Calculated properties

Q: What does DFT (PBEsol) give for GeBi2SeTe3 (Imm2)?
A: The volume of the conventional unit cell is 443.5 Å³ and the number of formula units Z is 2.

Q: What does DFT (PBE) give for Mo6Cr6Fe intermetallic (R-3m)?
A: The volume of the conventional unit cell (hexagonal axes) is 526.5 Å³ and the number of atoms in the cell is 39.

Q: What does DFT (r2SCAN) give for the lithium zinc zirconium oxide Li2ZnZrO4 (Imm2)?
A: The volume of the conventional unit cell is 159.7 Å³ and the number of formula units Z is 2.

Task: estimate the DFT (PBEsol) result for Hf4WCN4 (I4mm).
Answer: volume of the conventional unit cell (20 atoms) 224.4 Å³

Task: estimate the CAM-B3LYP result for CdSnN2 (I-42d).
Answer: volume of the conventional unit cell (Z = 4) 247.3 Å³ and volume per atom 15.46 Å³

Q: What does DFT (PBEsol) give for Rb2KAs (P63/mmc)?
A: The volume of the conventional unit cell (8 atoms) is 317.5 Å³.

Q: What does DFT (PBEsol) give for MoW3VC4N (Cm)?
A: The volume of the conventional unit cell (Z = 2) is 199.2 Å³.

Task: estimate the DFT (PBE) result for the titanium nickel arsenide Ti2NiAs2 (P63/mmc).
Answer: volume of the conventional unit cell 155.4 Å³ and number of formula units Z 2